DFT results

crystal; space group; case; experimental value; functional; remark; result
ordered Cu2SiTe0.125Se2S0.875; Pm; -; -; r2SCANh; -; calculated band gap 1.76 eV
AgFe2GaTe4; I-42m; -; -; DFT-r2SCAN; -; mean spins with what they induce (Fe) 3.67 μB
K2Co(H2P2O7)2·2H2O; P-1; at 300 K; -; r2SCAN+U; -; "lattice thermal conductivity (a) 1.4 W/(m K); lattice thermal conductivity (b) 1.1 W/(m K); lattice thermal conductivity (c) 1.3 W/(m K)"
BaSrMgSi2O7; P21; F on O's site, site 2a at 0.24 0.69 0.13; -; DD-RSH-CAM; -; "transition level above valence band (+1/-1) 7.10 eV; transition level below conduction band (+1/-1) 1.52 eV"
CdBiSb; C2; -; -; r2SCAN+rVV10; -; "colour CIELAB (L*) 86; colour CIELAB (a*) -1; colour CIELAB (b*) 0.00; colour CIELAB (C*) 1"
CsH3P2O7·H2O; P-1; -; -; DFT-HSE06; -; "calculated least direct gap 7.66 eV; calculated band gap with spin-orbit coupling 7.63 eV"
Si2N2O; Cmc21; F_O–O_N complex; -; DFT-HSE06; shallow levels aren't counted; "highest stable charge 2 e; lowest stable charge -2 e"
weberite-type Gd3NbO7; C2221; -; -; DFT-r2SCAN; -; "electron mass (along c) 0.79 m_e; electron mass (along b) 2.3 m_e; electron mass (along a) 4.0 m_e"
rhombohedral GeTe(11-20) with a cubic Ag(111) overlayer; -; -; -; r2SCAN+rVV10 with HSE06 band edges; this method failed a lab check: a barrier's change between two metals on one substrate; electron barrier 0.494 eV
Ca4PdGe3; Pmm2; -; -; DFT-r2SCAN; -; "plasma frequency 3.08 eV; rms Fermi velocity 3.96 ×10⁵ m/s; resistivity times mean free path 24.0 ×10⁻¹⁶ Ω m²; lowest plasma frequency 1.69 eV; highest plasma frequency 4.45 eV; resistivity times mean free path along best axis 13.1 ×10⁻¹⁶ Ω m²"
L12 Mn3Ge; Pm-3m; -; -; DFT (LDA); -; lowest optical phonon at the zone centre (negative if imaginary) 174.7 cm⁻¹
Bi6CoO8(SO4)2; C2; -; -; r2SCAN+U and HSE06; signs depend on the cell's orientation; "piezoelectric strain coefficient (d34) 18.1 pC/N; piezoelectric strain coefficient (d36) 8.9 pC/N"
Y3Mg3Rh2Ir; P-62m; -; -; DFT-r2SCAN; -; "plasma frequency 3.21 eV; rms Fermi velocity 4.07 ×10⁵ m/s; resistivity times mean free path 21.5 ×10⁻¹⁶ Ω m²; lowest plasma frequency 3.20 eV; highest plasma frequency 3.22 eV; resistivity times mean free path along best axis 21.0 ×10⁻¹⁶ Ω m²"
CeMg2Ag4; I4/mmm; -; -; DFT-r2SCAN; -; "plasma frequency 4.36 eV; rms Fermi velocity 5.11 ×10⁵ m/s; resistivity times mean free path 14.5 ×10⁻¹⁶ Ω m²; lowest plasma frequency 4.30 eV; highest plasma frequency 4.49 eV; resistivity times mean free path along best axis 13.5 ×10⁻¹⁶ Ω m²"
LiRaGaF6; P312; -; -; DFT-HSE06; -; "calculated least direct gap 8.29 eV; calculated band gap with spin-orbit coupling 8.04 eV; calculated least direct gap with spin-orbit coupling 8.08 eV"
Ca3GaAs3; Pnma; holes; -; r2SCAN with spin–orbit coupling; The undoped crystal's own electrons and holes change the coefficient by 10 μV/K or more up to 10¹⁹ per cm³ at 900 K, and the second set's often at heavier doping and lower temperature too. Those values hang on the gap, and on giving electrons and holes the same relaxation time. r2SCAN usually makes a gap too narrow. HSE06 gives these bands a gap of 0.95 eV; "highest power factor over relaxation time (300 K) 3.6 ×10¹⁰ W/(m K² s); highest power factor over relaxation time (600 K) 9.6 ×10¹⁰ W/(m K² s); highest power factor over relaxation time (900 K) 15 ×10¹⁰ W/(m K² s)"
La2Se3; Pnma; -; -; r2SCAN+rVV10; -; isochoric specific heat at 298 K 0.235 J/(g K)
CdSnSeTe; I-4m2; -; -; MACE-MPA-0 (machine-learned potential); without LO-TO splitting; highest zone-center phonon frequency 121 cm-1
RuO2; P42/mnm; -3% biaxial strain parallel to (001); -; GFN1-xTB (tight binding); -; "energy relative to the unstrained cell 17.55 meV/atom; mean in-plane stress, positive in tension -10.20 GPa"
Ca2AlTiO6; C2/m; -; -; DFT-HSE06; -; calculated band gap 0.00 eV
Tl2Ni2NpS4; C2/m; -; -; DFT-r2SCAN; -; distance to the next valence band of its spin 0.06 eV
FeCoGaAl; I-4m2; -; -; DFT-r2SCAN; -; "Neel temperature 640 K; mean field temperature 788 K; Curie Weiss temperature -192 K; magnon bandwidth 441 meV; fastest magnon speed 110 km/s"
Ti3Fe8Ge; R3m; -; -; DFT-r2SCAN; -; "electrons per atom (filled shells, Ti 3d) 2.9; band centre from the Fermi level (filled shells, Ti 3d) -1.99 eV; electrons per atom (filled shells, Fe 3d) 6.8; band centre from the Fermi level (filled shells, Fe 3d) -2.59 eV; electrons per atom (filled shells, Ge 4s) 1.5; band centre from the Fermi level (filled shells, Ge 4s) -9.33 eV"
FeCo; Amm2; -; FeCo (phase not stated): band gap = 0 eV (metallic, no gap); DFT-HSE06; doubtful: it relaxed to a cell whose proportions differ from the given one's by over 8%; calculated band gap 0.00 eV
CaGa2; P63/mmc; holes; -; r2SCAN with spin–orbit coupling; The undoped crystal's own electrons and holes change the coefficient by 10 μV/K or more up to 10²⁰ per cm³ at 300 K, up to 10²⁰ at 600 K and up to 10²¹ at 900 K, and the second set's often at heavier doping and lower temperature too. Those values, of which some even have their sign reversed, hang on the overlap, and on giving electrons and holes the same relaxation time. r2SCAN can close a real gap. HSE06 gives these bands no gap; "Seebeck coefficient at 300 K (doping 1e+18 per cm³) -12 μV/K; Seebeck coefficient at 300 K (doping 1e+19 per cm³) -12 μV/K; Seebeck coefficient at 300 K (doping 1e+20 per cm³) -10 μV/K; Seebeck coefficient at 300 K (doping 1e+21 per cm³) 14 μV/K"
2H-WSe2; P63/mmc; N on Se's site next to a vacancy of W; -; DFT-r2SCAN; N_Se–v_W(0) is lower with its parts further apart; transition level above valence band (0/-1) 0.15 eV
MnFe2I8; C2/m; -; -; r2SCAN+U+rVV10; -; mean electron effective mass 4.70 m_e
ordered Mg0.5Zn0.5S; Pmc21; Zn_S defect, 2a (0, 0.17, 0.39); -; r2SCAN with HSE06 band edges; further charges may be stable; "zero phonon line (hole capture at charge +1) 2.01 eV; relaxation energy (hole capture at charge +1) 0.65 eV; mean phonon energy (hole capture at charge +1) 24 meV; lower bound on the Huang Rhys factor (hole capture at charge +1) 26.6; classical barrier to nonradiative capture (hole capture at charge +1) 0.70 eV; emission peak if radiative (hole capture at charge +1) 1.35 eV"
CaPtH4; Immm; -; -; DFT-HSE06; -; calculated band gap 1.84 eV
Al2Se3; Cc; Ti_Al defect, 4a (0, 0.07, 0); -; r2SCAN with HSE06 band edges; -; emission width at 300 K (electron capture at charge +1) 0.30 eV
ordered ZrS0.5Se1.25Te0.25; P3m1; -1% biaxial strain parallel to (0001); -; rev-vdW-DF2; -; "density of states within about 0.4 eV of the Fermi level 0.217 states/eV per atom; energy relative to the unstrained cell 2.103 meV/atom; mean in-plane stress, positive in tension -1.335 GPa"
Zr3Ni2Si4; C2/m; -; -; DFT-r2SCAN; -; density of states within about 0.4 eV of the Fermi level 0.381 states/eV per atom